Simulation summary

In0.5Ga0.5As0.1875P0.8125–In0.75Al0.1875Ga0.0625P heterointerface on a (001) GaAs substrate; HSE06 + SOC; conduction band step from the first layer to the second layer: 0.050 eV; valence band step from the second layer to the first layer: 0.146 eV; computed band gap of the first layer: 1.694 eV; computed band gap of the second layer: 1.890 eV
RuMo2Se4 [P-1]; HSE06 + SOC; intrinsic charge-carrier density (ni, 600 K): 1.6e+16 cm^-3; intrinsic charge-carrier density (ni, 900 K): 5.9e+17 cm^-3
Ni5Ba2Ge4 [C2/m], (20-1) surface plane, terminated by Ni over Ba; DFT (r2SCAN); E_surf: 1.01 J m-2
diamond cubic Si [Fd-3m], S on Si's site next to interstitial Ni; hybrid DFT (HSE06) (remark: S_Si–Ni_i(-1) has rearranged away from the named sites); μ_spin(q = -1): 1 μB
ordered Mg0.5Hg0.5O [R-3m]; DFT (r2SCAN); total (electronic + ionic) dielectric constant: 8.2
Cu2In2Sr3O5Se2 [I4/mmm]; SevenNet-l3i5 (machine-learned potential); min. optical phonon freq. at Γ (imag. as negative): -105.0 1/cm
Al6Ca2Sr [P6/mmm]; DFT (r2SCAN); strontium 4d density of states at the Fermi energy per eV per strontium atom: 0.64; calcium 3d density of states at the Fermi energy per eV per calcium atom: 0.47; aluminum 3p density of states at the Fermi energy per eV per aluminum atom: 0.35
cesium hexafluoroosmate(V) [R-3m]; DFT (r2SCAN); computed bandgap energy: 2.10 eV